Calculated properties

Compound	Space group	Functional	Result
In2HfCl2Br4	C2/m	HSE	conventional cell volume 602.7 Å³; number of formula units Z 2
AlIr5Ta4	P2/m	r²SCAN	conventional cell volume 309.2 Å³; number of atoms in the cell 20
La2Sb2Te3	R-3m	rVV10	conventional cell volume (hexagonal axes, Z = 3) 727.9 Å³; volume per atom 34.66 Å³
InGeIrO6	P-31c	r²SCAN	conventional cell volume (Z = 2) 200.3 Å³
In2F3	C2/m	r2SCAN+rVV10	conventional cell volume (20 atoms) 349.6 Å³
CuAl	P-6m2	GGA-PBEsol	conventional cell volume (Z = 1) 26.69 Å³; volume per atom 13.34 Å³
CrVO4-type PVO4	Cmcm	PBE+U	conventional cell volume 271.0 Å³; number of formula units Z 4; volume per atom 11.29 Å³
vanadium disulfide	Pa-3	CHGNet 0.3.0 (machine-learned potential)	conventional cell volume (Z = 4) 194.0 Å³
Ag2LaZn3	P6/mmm	r²SCAN	conventional cell volume 115.2 Å³; number of formula units Z 1
Zr2TiO6	P21/c	r2SCAN+rVV10	conventional cell volume 401.4 Å³; number of formula units Z 4; volume per atom 11.15 Å³
In3P2SBr	Pmn2_1	r2SCAN+rVV10	conventional cell volume 382.3 Å³; number of formula units Z 2
CuGeAsSe	R3m	vdW-DF-cx	conventional cell volume (hexagonal axes, 12 atoms) 269.2 Å³
Mo2Ta3	R-3m	r²SCAN	conventional cell volume (hexagonal axes) 253.9 Å³; number of formula units Z 3; volume per atom 16.93 Å³
yttrium fluoride	Fm-3m	r²SCAN	conventional cell volume 168.5 Å³; number of formula units Z 4
MgTeO4	I-4	SevenNet-0 (machine-learned potential)	conventional cell volume (12 atoms) 274.3 Å³
AuCu3-type Pd3La	-	revPBE	conventional cell volume 77.44 Å³; number of atoms in the cell 4; volume per atom 19.36 Å³